First-principles data

Task: estimate the r2SCAN+rVV10 result for ordered Cs0.5Na0.5F (Cmcm).
Answer: cell volume per atom 20.1 A^3/atom

Task: estimate the r2SCAN meta-GGA result for Al5 Mo1 (R-3c).
Answer: elastic constant C11 237 GPa, elastic constant C12 59.3 GPa, elastic constant C13 76.5 GPa, elastic constant C33 299 GPa, elastic constant C44 111 GPa and elastic constant C14 4.6 GPa

Task: estimate the HSE06 hybrid DFT result for In on Ba's site in Ba4In2Te2Se5 (P4/mbm) (site 4g at 0.15 0.66 0) (remark: further charges may be stable).
Answer: transition level ε(+/−) measured from the VBM 1.04 eV and transition level ε(+/−) measured down from the CBM 1.62 eV

Task: estimate the r2SCAN+rVV10 shifted to the HSE06 gap result for C8H12BGaIN4S2 (C2/m).
Answer: direct absorption onset at α = 1 μm⁻¹ 3.52 eV, calculated offset of the absorption onset above the band gap 0.13 eV, direct absorption onset at α = 10 μm⁻¹ 3.70 eV, α_dir(589 nm) 0.00 per μm and limiting efficiency of a 0.5-micrometre-thick solar cell based on the direct absorption spectrum 1.1 %

Q: What does r2SCAN meta-GGA give for Pd2 Te4 V1 (C2/m)?
A: The PDOS(EF) of palladium 4d orbitals per eV per atom of Pd is 0.43, the PDOS(EF) of vanadium 3d orbitals per eV per atom of V is 0.81, the PDOS(EF) of tellurium 5s orbitals per eV per atom of Te is 0.032 and the PDOS(EF) of tellurium 5p orbitals per eV per atom of Te is 0.47.

Task: estimate the phonons alone in r2SCAN, at 300 K result for Na3MgP (P4/nmm) (spin-orbit: if heavy).
Answer: phonon contribution to the electrical resistivity at 300 K 12.67 μΩ·cm and r2SCAN electron mean free path at 300 K, including any spin-orbit correction 26.7 nm

Q: What does r2SCAN meta-GGA give for Ba1 O6 Sn1 Te1(10-11) (P312) (remark: may be polar)?
A: The γ_surf is 0.93 J m-2.

Q: What does r2SCAN+rVV10 give for Pm-3m BaSnO3(110) with an I4_1md NbAs(101) overlayer, coincidence cell 2?
A: The closest atomic contact across the interface is 1.86 Å and the interface dipole is -0.113 eV.